Computed values

Within r2SCAN, monoclinic SiP2O7 in P21/c (at 600 K) is found to have a third-order force as a percentage of the second-order force for classical thermal displacements of 16, a 100 × τ$_{4ph}$⁻¹/τ$_{total}$⁻¹ for heat-carrying modes of 17 and a percentage of lattice thermal conductivity from wave-like tunnelling of 27.

MgSb$_2$Se$_4$ in No. 12 (evaluated at temperature T = 600 K) was studied in r2SCAN+rVV10, where its third-order force as a percentage of the second-order force for classical thermal displacements equals 27, its 100 × τ$_{4ph}$⁻¹/τ$_{total}$⁻¹ for heat-carrying modes equals 11 and its percentage of lattice thermal conductivity from wave-like tunnelling equals 15.

ordered GaAs$_{0.75}$P$_{0.25}$ in No. 215 (evaluated at temperature T = 600 K) was studied in r2SCAN, where its third-order force as a percentage of the second-order force for classical thermal displacements equals 22, its 100 × τ$_{4ph}$⁻¹/τ$_{total}$⁻¹ for heat-carrying modes equals 16 and its percentage of lattice thermal conductivity from wave-like tunnelling equals 2.

Within r2SCAN, C$_8$TaTi$_7$ in No. 225 (evaluated at temperature T = 600 K) is found to have a third-order force as a percentage of the second-order force for classical thermal displacements of 12 and a 100 × τ$_{4ph}$⁻¹/τ$_{total}$⁻¹ for heat-carrying modes of 4.

AlInMoO$_6$ in No. 102 (evaluated at temperature T = 600 K) was studied in r2SCAN, where its third-order force as a percentage of the second-order force for classical thermal displacements equals 19, its 100 × τ$_{4ph}$⁻¹/τ$_{total}$⁻¹ for heat-carrying modes equals 8 and its percentage of lattice thermal conductivity from wave-like tunnelling equals 24.

As$_2$InO$_8$Sc in No. 119 (evaluated at temperature T = 300 K) was studied in r2SCAN, where its third-order force as a percentage of the second-order force for classical thermal displacements equals 14, its 100 × τ$_{4ph}$⁻¹/τ$_{total}$⁻¹ for heat-carrying modes equals 6 and its percentage of lattice thermal conductivity from wave-like tunnelling equals 6.

Within r2SCAN, Mn3Pd5 in Cmmm (at 300 K) is found to have a third-order force as a percentage of the second-order force for classical thermal displacements of 18, a 100 × τ$_{4ph}$⁻¹/τ$_{total}$⁻¹ for heat-carrying modes of 8 and a percentage of lattice thermal conductivity from wave-like tunnelling of 5.

Within r2SCAN+U, SrFeP2O7 in P21/c (at 600 K) is found to have a third-order force as a percentage of the second-order force for classical thermal displacements of 19, a 100 × τ$_{4ph}$⁻¹/τ$_{total}$⁻¹ for heat-carrying modes of 14 and a percentage of lattice thermal conductivity from wave-like tunnelling of 39.

Within r2SCAN, HfLa$_2$O$_5$ in No. 63 (evaluated at temperature T = 300 K) is found to have a third-order force as a percentage of the second-order force for classical thermal displacements of 15, a 100 × τ$_{4ph}$⁻¹/τ$_{total}$⁻¹ for heat-carrying modes of 7 and a percentage of lattice thermal conductivity from wave-like tunnelling of 6.

layered Li$_2$MnO$_3$ in No. 12 (evaluated at temperature T = 300 K) was studied in r2SCAN+U, where its third-order force as a percentage of the second-order force for classical thermal displacements equals 15, its 100 × τ$_{4ph}$⁻¹/τ$_{total}$⁻¹ for heat-carrying modes equals 13 and its percentage of lattice thermal conductivity from wave-like tunnelling equals 6.

La$_4$N$_2$STe$_2$ in No. 12 (evaluated at temperature T = 600 K) was studied in r2SCAN+rVV10, where its third-order force as a percentage of the second-order force for classical thermal displacements equals 21, its 100 × τ$_{4ph}$⁻¹/τ$_{total}$⁻¹ for heat-carrying modes equals 12 and its percentage of lattice thermal conductivity from wave-like tunnelling equals 9.

Within r2SCAN+rVV10, ILuO in No. 129 (evaluated at temperature T = 600 K) is found to have a third-order force as a percentage of the second-order force for classical thermal displacements of 21, a 100 × τ$_{4ph}$⁻¹/τ$_{total}$⁻¹ for heat-carrying modes of 18 and a percentage of lattice thermal conductivity from wave-like tunnelling of 7.

Ca$_2$Mo$_3$O$_8$ in No. 186 (evaluated at temperature T = 600 K) was studied in r2SCAN+U, where its third-order force as a percentage of the second-order force for classical thermal displacements equals 23, its 100 × τ$_{4ph}$⁻¹/τ$_{total}$⁻¹ for heat-carrying modes equals 11 and its percentage of lattice thermal conductivity from wave-like tunnelling equals 19.

Within r2SCAN+rVV10, BaCuScSeTe$_2$ in No. 63 (evaluated at temperature T = 600 K) is found to have a third-order force as a percentage of the second-order force for classical thermal displacements of 29, a 100 × τ$_{4ph}$⁻¹/τ$_{total}$⁻¹ for heat-carrying modes of 16 and a percentage of lattice thermal conductivity from wave-like tunnelling of 18.

Within r2SCAN+U, Ba$_2$CoNbO$_6$ in No. 139 (evaluated at temperature T = 300 K) is found to have a third-order force as a percentage of the second-order force for classical thermal displacements of 16, a 100 × τ$_{4ph}$⁻¹/τ$_{total}$⁻¹ for heat-carrying modes of 9 and a percentage of lattice thermal conductivity from wave-like tunnelling of 9.

BaSr3Sb2O in I4mm (at 300 K) was studied in r2SCAN+rVV10, where its third-order force as a percentage of the second-order force for classical thermal displacements equals 17, its 100 × τ$_{4ph}$⁻¹/τ$_{total}$⁻¹ for heat-carrying modes equals 10 and its percentage of lattice thermal conductivity from wave-like tunnelling equals 3.

CaCuMg14O16 in Pmmm (at 300 K) was studied in r2SCAN, where its third-order force as a percentage of the second-order force for classical thermal displacements equals 12 and its 100 × τ$_{4ph}$⁻¹/τ$_{total}$⁻¹ for heat-carrying modes equals 5.

Within r2SCAN, Gd3BiO3 in C2/m (at 600 K) is found to have a third-order force as a percentage of the second-order force for classical thermal displacements of 25, a 100 × τ$_{4ph}$⁻¹/τ$_{total}$⁻¹ for heat-carrying modes of 14 and a percentage of lattice thermal conductivity from wave-like tunnelling of 21.

Within r2SCAN, CaO$_3$Tc in No. 62 (evaluated at temperature T = 600 K) is found to have a third-order force as a percentage of the second-order force for classical thermal displacements of 22, a 100 × τ$_{4ph}$⁻¹/τ$_{total}$⁻¹ for heat-carrying modes of 13 and a percentage of lattice thermal conductivity from wave-like tunnelling of 16.

SrCaYBiO6 in P-1 (at 300 K) was studied in r2SCAN, where its third-order force as a percentage of the second-order force for classical thermal displacements equals 16, its 100 × τ$_{4ph}$⁻¹/τ$_{total}$⁻¹ for heat-carrying modes equals 22 and its percentage of lattice thermal conductivity from wave-like tunnelling equals 24.

BaCuO$_7$V$_2$ in No. 62 (evaluated at temperature T = 600 K) was studied in r2SCAN, where its third-order force as a percentage of the second-order force for classical thermal displacements equals 22, its 100 × τ$_{4ph}$⁻¹/τ$_{total}$⁻¹ for heat-carrying modes equals 22 and its percentage of lattice thermal conductivity from wave-like tunnelling equals 39.

C49 TiSi2 in Cmcm (at 600 K) was studied in r2SCAN, where its third-order force as a percentage of the second-order force for classical thermal displacements equals 20, its 100 × τ$_{4ph}$⁻¹/τ$_{total}$⁻¹ for heat-carrying modes equals 17 and its percentage of lattice thermal conductivity from wave-like tunnelling equals 2.

Within r2SCAN, F$_7$GeIn in No. 4 (evaluated at temperature T = 600 K) is found to have a third-order force as a percentage of the second-order force for classical thermal displacements of 23, a 100 × τ$_{4ph}$⁻¹/τ$_{total}$⁻¹ for heat-carrying modes of 20 and a percentage of lattice thermal conductivity from wave-like tunnelling of 48.

HoO$_2$Rb in No. 166 (evaluated at temperature T = 300 K) was studied in r2SCAN, where its third-order force as a percentage of the second-order force for classical thermal displacements equals 18, its 100 × τ$_{4ph}$⁻¹/τ$_{total}$⁻¹ for heat-carrying modes equals 13 and its percentage of lattice thermal conductivity from wave-like tunnelling equals 2.